First-principles data

PtHfSe$_{4}$ [P2/m]; PBE+D3(BJ); unit cell volume 134.3 Å³; number of formula units Z 1
Ir$_{3}$Fe [I4/mmm]; HSE06; cell volume V (Z = 2) 110.1 Å³; volume per atom 13.77 Å³